Computed values

Compound, Space group, Method, ε_2^inter(3 eV), ε_2^inter(5 eV)
tetragonal Ga₅AlSn, "P4/mmm, #123", r²SCAN, 7.7, 2.0